DFT results

- CaGeB2O6 (R-3), absolute temperature 600 K: DFT (r2SCAN) phonon frequency below which 50% of the heat is carried for a grain size of 100 nm 116 cm-1, phonon frequency below which 90% of the heat is carried for a grain size of 100 nm 286 cm-1
- geikielite (magnesium titanate) (R-3), -2.4% [1-100] uniaxial strain: DFT-PBEsol lowest zone-centre optic mode frequency (negative when imaginary) 221.3 cm-1, ⟨ε∞⟩ 4.744, long-wavelength index of refraction (isotropic average) 2.178 [expt.: unstrained MgTiO3 (geikielite (hexagonal), R-3): refractive index 2.19 (mean index)]
- K2Ag2GeBr6 (C2/m): r²SCAN+rVV10 average electron effective mass 0.50 m0
- MnCu3Al2 (P4/mmm): DFT-PBEsol (remark: not the ground state) formation energy from the elements -0.08 eV per atom
- CuNaF4 (I4/mcm): DFT (r2SCAN) crystallographic density Dx 3.77 g cm⁻³, cohesive energy 3.51 eV per atom
- VNaI4 (P-1): r²SCAN+U+rVV10 calculated bandgap energy 0.59 eV
- AlV2Nb (I4/mmm): r²SCAN+rVV10 formation energy from the elements -0.13 eV per atom
- Nb5Ge3 (I4/mcm): DFT (r2SCAN) lattice parameter c 5.140 angstrom [expt.: a = 10.148, c = 5.152 Å (α, Mo5Si3 type)]
- NiIrB (Fdd2): DFT (r2SCAN) EFG Vzz (Ni) -2.24 ×10²¹ V/m², electric field gradient asymmetry η at the nickel nucleus 0.67, magnitude of CQ(Ni) 8.77 MHz, highest NQR transition frequency for Ni 4.70 MHz, EFG Vzz (B) -0.95 ×10²¹ V/m², electric field gradient asymmetry η at the boron nucleus 0.69
- Cu4Ca3Sr (P3m1): hybrid DFT (HSE06) DOS within ~0.4 eV of EF 0.504 states/eV per atom
- potassium molybdate (K2MoO4) (C2/m), p-type carriers: HSE06+SOC Seebeck coefficient at 900 K and a carrier concentration of 1e+18 cm⁻³ 798 uV/K, Seebeck coefficient at 900 K and a carrier concentration of 1e+19 cm⁻³ 600 uV/K, Seebeck coefficient at 900 K and a carrier concentration of 1e+20 cm⁻³ 402 uV/K, Seebeck coefficient at 900 K and a carrier concentration of 1e+21 cm⁻³ 211 uV/K
- Cu2GdLiP2 (P-3m1): DFT (r2SCAN) electric field gradient asymmetry η at the copper nucleus 0.00, magnitude of CQ(Cu) 18.0 MHz, highest NQR transition frequency for Cu 9.02 MHz, EFG Vzz (P) -0.04 ×10²¹ V/m²
- Ti2RbBr9 (P2/c), Se_Br, Wyckoff position 2f (0.5, 0.46, 0.25), chemical potentials set by the host's decomposition products: r²SCAN+rVV10 with HSE06 band edges formation energy at the VBM for charge state +1 0.34 eV, formation energy at the VBM for charge state 0 1.25 eV, formation energy at the VBM for charge state -1 2.87 eV
- MnPb9Ca5Si9O33 (P-6): r²SCAN+U √⟨u²⟩ per Cartesian component for Ca at 298 K 0.099 angstrom, √⟨u²⟩ per Cartesian component for Pb at 298 K 0.110 angstrom, √⟨u²⟩ per Cartesian component for Mn at 298 K 0.086 angstrom, √⟨u²⟩ per Cartesian component for Si at 298 K 0.084 angstrom, √⟨u²⟩ per Cartesian component for O at 298 K 0.125 angstrom
- Cu5Te2F (P2_1/c): r²SCAN+rVV10 net magnetization 0.00 Bohr magnetons per atom
- Al2MnLi3O6 (P-1): r²SCAN+U average QTAIM charge of Li 0.90 e, average QTAIM charge of Mn 1.78 e, average QTAIM charge of Al 2.57 e, average QTAIM charge of O -1.60 e
- C30H20Cd3N14S12 (P-1): r²SCAN+rVV10 elastic constant C11 27.4 GPa, elastic constant C12 9.7 GPa, elastic constant C13 9.0 GPa, elastic constant C22 22.9 GPa, elastic constant C23 9.5 GPa, elastic constant C33 18.4 GPa
- Ge3Si (P-4m2): DFT (r2SCAN) elastic shear modulus 60 GPa, Young's modulus (Y) 142 GPa
- NaC2O3N2H3 (P2_1/m): DFT (r2SCAN) phonon cut-off frequency ν_max 3260 cm-1, zone-center wavenumber νLO of the highest longitudinal mode 3260 cm-1, mean vibrational frequency 898 cm-1, Debye characteristic temperature from the first moment of the phonon spectrum 1722 K, maximum phonon gap 1487 cm-1, zero-point vibrational energy (ZPVE) 167.0 meV atom⁻¹
- PbHF3 (P2_1/m): DFT (r2SCAN) electron density-of-states effective mass 1.6 m0, Nc at 300 K 5e+19 cm⁻³, energy separation between the two lowest conduction bands 0.13 eV, effective mass (holes) 2.1 m0, hole DOS effective mass 3.5 m0, effective density of states in the valence band at 300 K 1.7e+20 cm⁻³
- MoCs2I2Cl4 (I4/mmm): r²SCAN+U+rVV10 formation energy relative to the convex hull 78 meV atom⁻¹, crystallographic density Dx 4.09 g cm⁻³, energy of formation including the spin-orbit interaction -1.483 eV per atom
- AuAgTe2S2 (P2/c): r²SCAN+rVV10 elastic constant C11 66.6 GPa, elastic constant C12 29.8 GPa, elastic constant C13 43.5 GPa, elastic constant C22 47.2 GPa, elastic constant C23 34.5 GPa, elastic constant C33 93.6 GPa
- L12-ordered CuAu3, under +2.4% shear between [110] and [001]: HISS lowest zone-centre optic mode frequency (negative when imaginary) 85.44 cm-1
- V6FeRu5 (Immm): DFT (r2SCAN) minimum vanadium–iron bond distance d_min 2.53 angstrom, minimum vanadium–ruthenium bond distance d_min 2.56 angstrom
- ReVMo2Te8 (Pmm2), Br_Te (next to 2 Mo and 1 Re), doped with 6.25% bromine: MS-PBEl DOS within ~0.4 eV of EF 0.396 states/eV per atom, degree of spin polarisation around EF -17.14 %, total magnetic moment per cell 2.238 μ_B, largest atomic spin magnetic moment 1.096 μ_B
- Sr2La2Se5 (P-3m1): r²SCAN+rVV10 formation energy from the elements -2.27 eV per atom
- BaGa4O7 (Pmn21): DFT (r2SCAN) B/G ratio 1.53, longitudinal sound velocity 3.90 km s⁻¹, shear-wave speed cs 2.30 km s⁻¹, vm 2.55 km s⁻¹, Debye temp. 313 K, minimum lattice thermal conductivity κ_min 0.80 W/m-K
- Im-3 IrAs3(100) on R-3m Ca2PI(10-14): r²SCAN+rVV10 work of separation 0.92 J m-2, shortest distance across the interface 2.46 angstrom, interfacial dipole 1.79 eV
- Pnma PtSi(101) on P21/m ZrSe3(001): r²SCAN+rVV10 (remark: this method failed a lab check: work of separation) work of separation 0.96 J m-2
- ZnCu2Ni5 (I4/mmm): DFT (r2SCAN) EFG Vzz (Cu) -0.45 ×10²¹ V/m², electric field gradient asymmetry η at the copper nucleus 0.00, magnitude of CQ(Cu) 2.39 MHz, highest NQR transition frequency for Cu 1.19 MHz, EFG Vzz (Zn) -0.53 ×10²¹ V/m², electric field gradient asymmetry η at the zinc nucleus 0.00
- BiAcK2Te4 (P2/m): r²SCAN+rVV10 actinium 5f occupation number per atom 0.4, occupied Ac 5f band centre relative to the VBM -2.04 eV, tellurium 5s occupation number per atom 1.8, occupied Te 5s band centre relative to the VBM -9.58 eV, tellurium 5p occupation number per atom 4.7, occupied Te 5p band centre relative to the VBM -1.11 eV
- RbLiMnI4 (I-4): r²SCAN+U+rVV10 EFG Vzz (Rb) 0.73 ×10²¹ V/m², electric field gradient asymmetry η at the rubidium nucleus 0.00, magnitude of CQ(Rb) 2.35 MHz, highest NQR transition frequency for Rb 1.18 MHz, EFG Vzz (Li) 0.024 ×10²¹ V/m², electric field gradient asymmetry η at the lithium nucleus 0.00